We ran r²SCAN on CaNi2Si2 (No. 129) and found that its formation energy relative to the convex hull is 20 meV atom⁻¹, its cohesive energy per atom is 4.78 eV/atom, its D(E_F) is 0.49 per eV per atom, its Sommerfeld parameter γ from the bare DOS at E_F is 5.80 mJ/(mol K²) and its density ρ is 4.75 g/cm3.
When amorphous In29.2Ga6.6Zn5.3O58.9 is calculated with r2SCAN+rVV10 (remark: a learned potential made the glass), the vibrational entropy at 300 K is 2.65 k_B per atom and the ZPE is 61.1 meV atom⁻¹.
We ran r2SCAN+rVV10 on amorphous GeSeS (atomic ratio Ge:Se:S = 10:57:33) (remark: a learned potential made the glass) and found that its vibrational entropy at 300 K is 4.73 k_B per atom and its ZPE is 31.9 meV atom⁻¹.
When SiO2 (No. 230) is calculated with r2SCAN, harmonic, the band-edge frequency ratio f_upper/f_lower of the first phononic bandgap calculated with r2SCAN (1 if no gap exists) is 1.06, the zero-point energy (r2SCAN) is 104.9 meV atom⁻¹ and the phonon entropy at 298 K calculated with r2SCAN is 44.1 J/(mol K). Experiment gives SiO2 (alpha quartz, P3121) a standard entropy of 41.84 J/(mol K).
When Mg2Pt3In (No. 164) is calculated with r²SCAN, the formation energy relative to the convex hull is 42 meV atom⁻¹, the cohesive energy per atom is 4.58 eV/atom, the D(E_F) is 0.37 per eV per atom, the Sommerfeld parameter γ from the bare DOS at E_F is 5.16 mJ/(mol K²), the density ρ is 12.72 g/cm3 and the ΔH_f (incl. SOC) is -0.729 eV/atom.
When CrMoF6 (No. 148) is calculated with harmonic phonons (r2SCAN+U, with PBEsol+U's Born charges), the r2SCAN+U vibrational entropy S_vib at 298 K is 172.0 J/(mol K), the r2SCAN+U harmonic constant-volume heat capacity at 298 K is 161.6 J/(mol K), the lowest vibrational frequency among modes that double the unit cell (r2SCAN with Hubbard U, negative for an unstable mode) is 84 1/cm, the high-to-low edge ratio of the lowest vibrational band gap in r2SCAN with a Hubbard U correction (1 if no gap exists) is 1.12, the highest Γ-point phonon frequency without LO-TO splitting (r2SCAN+U) is 629 1/cm and the frequency of the most unstable phonon mode from r²SCAN+U (negative, or 0 if all modes are stable) is 0 1/cm.
When Ga2SiO4F2 (No. 62) is calculated with r²SCAN, the vibrational entropy S_vib at T = 50 K is 4.5 J/(mol K), the vibrational entropy S_vib at T = 100 K is 26.1 J/(mol K), the vibrational entropy S_vib at T = 200 K is 84.6 J/(mol K), the vibrational entropy S_vib at T = 298 K is 139.5 J/(mol K), the vibrational entropy S_vib at T = 600 K is 266.4 J/(mol K) and the vibrational entropy S_vib at T = 1000 K is 373.5 J/(mol K).
When InNp2F8 (No. 12) is calculated with r²SCAN, the formation energy relative to the convex hull is 82 meV atom⁻¹, the cohesive energy per atom is 5.32 eV/atom, the D(E_F) is 0.77 per eV per atom, the Sommerfeld parameter γ from the bare DOS at E_F is 20.0 mJ/(mol K²), the density ρ is 7.07 g/cm3 and the ΔH_f (incl. SOC) is -3.645 eV/atom.
We ran PBEsol+DMFT on a (0001) slab of Pt2Cu (about 13 Å thick, with Ni for the outermost Pt) and found that its electronic specific heat coefficient is 60.48 mJ/(mol K²).
We ran PET-OMAD-S (machine-learned potential) on RuPdAl2 (No. 123) and found that its isotropically averaged linear thermal expansion coefficient (TEC) at 300 K is 9.630 10⁻⁶/K, its Grüneisen constant γ at 300 K is 1.909, its isobaric heat capacity C_p at T = 300 K is 91.00 J/(mol K) and its S_298.15 is 103.52 J/(mol K).
We ran r²SCAN on Ti2Mn3Fe (No. 166) and found that its cohesive energy per atom is 4.06 eV/atom, its D(E_F) is 0.46 per eV per atom, its Sommerfeld parameter γ from the bare DOS at E_F is 6.54 mJ/(mol K²) and its density ρ is 6.61 g/cm3.
When CaLaInSn (No. 216) is calculated with r²SCAN, the formation energy relative to the convex hull is 130 meV atom⁻¹, the cohesive energy per atom is 3.58 eV/atom, the D(E_F) is 0.57 per eV per atom, the Sommerfeld parameter γ from the bare DOS at E_F is 5.36 mJ/(mol K²), the density ρ is 5.76 g/cm3 and the ΔH_f (incl. SOC) is -0.665 eV/atom.